DFT results

Formula	Symmetry	Functional	Remark	Calculated gap of one spin [eV]
AgMn4Se8	F-43m	DFT-HSE06	-	1.90
LiBaHg2F8	P-1	DFT-HSE06	-	4.74
NaEu2O3	Immm, No. 71	DFT-HSE06	-	5.54
NiMnN2	I-42d, No. 122	DFT-HSE06	-	2.21
ordered Sr1.75Ca0.25MnFeO6	R3m, No. 160	DFT-HSE06	-	2.05
Rb4FeTeCl12	P4/mmm, No. 123	DFT-HSE06	-	3.21
Ca3MnP3	Imm2, No. 44	DFT-HSE06	-	2.21
BaTb2Mn2O7	C2/m, No. 12	DFT-HSE06	4f levels left out	4.70